First-principles data

Formula & Space group & Case & Method & Remark & Result \\
\hline
cubic Cu4LaPd & F-43m & - & r²SCAN & - & R(450 nm) 50 %; R(550 nm) 55 %; R(633 nm) 50 %; R(650 nm) 48 % \\
Zr2Cu contact to O-terminated diamond(110) & - & - & r²SCAN & - & energy per unit interface area -3.27 J/m^2 \\
hexagonal In3Mg3Ni2Rh & P-62m & - & r²SCAN & - & Mg–Rh nearest-neighbor distance 2.62 Å; Mg–Ni nearest-neighbor distance 2.73 Å; Ni–In nearest-neighbor distance 2.82 Å \\
tetragonal InRhTi & P4/mmm & - & r²SCAN & - & ε_2 at 3 eV excluding the intraband (Drude) term 19; ε_2 at 5 eV excluding the intraband (Drude) term 12 \\
rhombohedral ordered Hf0.75Zr0.25S2 & R-3m & native hafnium interstitial, in the growth that favours it most & r²SCAN+rVV10 with HSE06 band edges & further charges may be stable & formation energy in the +4 charge state with the Fermi level at the valence band maximum -3.99 eV \\
monoclinic OSbSe & C2 & atomically thin sheet, 2 layers & r²SCAN+D3(BJ) & - & cleavage energy E_cl 0.41 J/m^2 \\
CoRu2O6 & Cmmm & - & r²SCAN+U & - & average Bader volume per Co atom 8.1 Å^3; average Bader volume per Ru atom 9.9 Å^3; average Bader volume per O atom 10.9 Å^3 \\
orthorhombic Ni5Ti & Cmmm & -1% uniaxial strain along [001] & MEAM (force field) & - & frequency of the lowest Γ-point optical mode (negative values denote imaginary frequencies) 142.3 1/cm \\